{"formula": "Cd1 Mg3 Te4", "sg": "P4̄3m", "case": "holes", "xc": "PBEsol on HSE06 bands with spin–orbit coupling", "drift mobility at 300 K [cm²/(V s)]": 41, "weighted mobility at 300 K [cm²/(V s)]": 58, "diffusion coefficient at 300 K [cm²/s]": 1.1, "momentum relaxation time at 300 K [fs]": 19, "acoustic branches share of resistance to nearest 5 percent": 15, "conductivity mass at 300 K [m_e]": 0.83}